Simulation summary

compound; space group; lab value; functional; remark; result
Ca3SnS4; P4/mmm; -; r²SCAN; -; "E_above_hull 34 meV atom⁻¹; atomization energy per atom 4.60 eV/atom; crystal density 3.23 g/cm3; energy of formation including the spin-orbit interaction -1.930 eV/atom"
RbMgMnTe3; P21/m; -; r2SCAN+rVV10; -; "E_above_hull 72 meV atom⁻¹; atomization energy per atom 3.13 eV/atom; crystal density 4.49 g/cm3; energy of formation including the spin-orbit interaction -0.852 eV/atom"
Tm4Si2O7S3; I41/amd; density = 6.942 g/cm³ (calculated from X-ray cell); r²SCAN; 4f levels left out; "E_above_hull 16 meV atom⁻¹; crystal density 7.01 g/cm3"
Li5SbO5; C2/m; -; r²SCAN; -; "E_above_hull 0.0 meV atom⁻¹; atomization energy per atom 4.28 eV/atom; crystal density 3.69 g/cm3; energy of formation including the spin-orbit interaction -2.034 eV/atom"
LaCrF6; R-3m; -; r2SCAN+U; -; "E_above_hull 53 meV atom⁻¹; crystal density 5.20 g/cm3"
Bi2AsS2; C2/m; -; r2SCAN+rVV10; -; "E_above_hull 15 meV atom⁻¹; atomization energy per atom 3.16 eV/atom; crystal density 7.19 g/cm3; energy of formation including the spin-orbit interaction -0.213 eV/atom"
tetragonal double perovskite strontium iron niobate; -; -; r2SCAN+U; -; "E_above_hull 0.0 meV atom⁻¹; crystal density 5.57 g/cm3"
MgNiFeO(PO4)2; Pnma; -; r2SCAN+U; -; "E_above_hull 89 meV atom⁻¹; crystal density 3.71 g/cm3"
Ca3GaN3; P63/m; -; r²SCAN; -; "E_above_hull 0.0 meV atom⁻¹; atomization energy per atom 4.32 eV/atom; crystal density 3.44 g/cm3"
Ce2PaO4Se; P4/mmm; -; r2SCAN+U; -; "E_above_hull 16 meV atom⁻¹; crystal density 7.76 g/cm3"
KUTaO6; Imma; -; r²SCAN; -; "E_above_hull 55 meV atom⁻¹; atomization energy per atom 6.51 eV/atom; crystal density 5.88 g/cm3; energy of formation including the spin-orbit interaction -3.061 eV/atom"
Cs6BaO4; P63mc; -; r2SCAN+rVV10; -; "E_above_hull 11 meV atom⁻¹; atomization energy per atom 3.14 eV/atom; crystal density 5.47 g/cm3"